DFT results

MS2 gives LiHfNO (No. 187) a calculated Eg of 2.1 eV. DFT-r2SCAN predicts that Ti₃Al₅ (No. 123) has a small-sphere absorption in water over the 400–700 nm range of 14 μm²/μm³ and a small-sphere absorption in water over the 700–1350 nm range of 4.8 μm²/μm³. DFT-r2SCAN gives MgAgZn₄ (No. 216) a shear modulus of 45.6 GPa, a Young's modulus of 117 GPa, a Poisson's ratio of 0.28, a theoretical density of 7.08 g/cc, an inverse volume compressibility of 88.3 GPa and a universal anisotropy index A^U of 0.29. r2SCAN+rVV10 gives HfPt2Se3Te3 (P3m1) an E_form of -0.6 eV atom⁻¹. DFT-r2SCAN predicts that MgGeO3 (Pbca) has an elastic constant C11 of 214 GPa, an elastic constant C12 of 73.9 GPa, an elastic constant C13 of 69.9 GPa, an elastic constant C22 of 222 GPa, an elastic constant C23 of 82.9 GPa and an elastic constant C33 of 177 GPa. DFT-r2SCAN predicts that CrNb₃S₆ (No. 182) has a shear modulus of 71.8 GPa, a Young's modulus of 170 GPa, a Poisson's ratio of 0.18, a theoretical density of 4.91 g/cc, an inverse volume compressibility of 87.6 GPa and a universal anisotropy index A^U of 0.14. DFT-r2SCAN predicts that Zr3RhPt2Zn3 (P-62m) has a reflectance dip wavelength of 740 nm and a reflectance at the dip minimum of 43 %. evGW@r2SCAN predicts that Cs₂YScS₄ (No. 164) has a calculated smallest valence-to-conduction band gap at the same k-point of 4.915 eV. MACE-MPA-0+D3(BJ) (machine-learned potential) predicts that Ag2GaBO4 (I-4) has an E_form of -1.5 eV atom⁻¹. r2SCAN+rVV10 predicts that Rb₂CoTe₂ (No. 72) has a c-axis hole mass mh,c of 1.2 m_0 and an a-axis hole effective mass of 25 m_0. DFT-r2SCAN gives RhIrAs₆ (No. 12) an E_form of -0.5 eV atom⁻¹. r2SCAN+D3(BJ) gives SbSe₂ (No. 12) a calculated Eg of 0.9 eV. DFT-r2SCAN predicts that Mg₂Pd₄Cu₂B (No. 139) has a principal EFG component Vzz at the Mg site of -0.74 ×10²¹ V/m², a quadrupole asymmetry parameter for magnesium of 0.00, a modulus of the magnesium nuclear quadrupole coupling e²Qq/h of 3.57 MHz, a highest NQR transition frequency for Mg of 1.07 MHz, a principal EFG component Vzz at the Pd site of 3.82 ×10²¹ V/m² and a quadrupole asymmetry parameter for palladium of 0.78. DFT-r2SCAN gives Ca₅LaPt₆ (No. 65) a free-carrier plasma frequency of 4.02 eV, a Fermi velocity vF (rms) of 7.93 ×10⁵ m/s, a product of electrical resistivity ρ and carrier mean free path λ of 26.1 ×10⁻¹⁶ Ω m², a smallest principal plasma frequency of 3.90 eV, a maximum plasma energy ħω_p of 4.14 eV and a ρ0λ along the best axis of 24.0 ×10⁻¹⁶ Ω m². DFT-r2SCAN gives La₁₂Co₅In (No. 71) a total magnetic moment per atom of 0.0 μB per atom. DFT-r2SCAN gives Pd₇GaGe₂ (No. 139) a bulk modulus of 163 GPa.